elpasolite Cs2LiLaCl6 in Fm-3m; PET-OMAD-S (machine-learned potential); cell volume V (40 atoms) 1190 Å³
tetragonal BeZnSe2 in I-42d, tetragonal; PBEsol; cell volume (Z = 4) 310.4 Å³
rhombohedral Zr2FeNi3 in R-3m, rhombohedral; r²SCAN; volume of the conventional unit cell (hexagonal axes, 18 atoms) 255.4 Å³
orthorhombic BaY in Cmmm, orthorhombic; r²SCAN; conventional cell volume 173.0 Å³; number of atoms in the cell 4; volume per atom 43.25 Å³
trigonal BeNiHfS4 in P3m1, trigonal; r2SCAN+rVV10; volume of the unit cell (Z = 11) 1351 Å³; volume per atom 17.55 Å³
monoclinic LaLuSe2S in P21/m, monoclinic; r²SCAN; unit cell volume (Z = 6) 783.3 Å³
tetragonal CsAuICl2 in I4/mmm, tetragonal; r2SCAN+rVV10; conventional cell volume 681.2 Å³; number of formula units Z 4; volume per atom 34.06 Å³
triclinic Pr3Re2O9 in P-1, triclinic; HSE06; unit cell volume 379.7 Å³; number of atoms in the cell 28
monoclinic LuMoO4I in C2/m, monoclinic; BEEF-vdW; unit cell volume (Z = 4) 550.6 Å³
cubic CdIn5S8 in F-43m, cubic; r2SCAN+rVV10; unit cell volume (Z = 4) 1307 Å³
orthorhombic Ti5Ge2N8 in Cmmm, orthorhombic; r²SCAN; volume of the unit cell (30 atoms) 296.4 Å³; volume per atom 9.880 Å³
orthorhombic TiTaGe2 in Pmm2, orthorhombic; PBEsol; volume of the unit cell (4 atoms) 64.31 Å³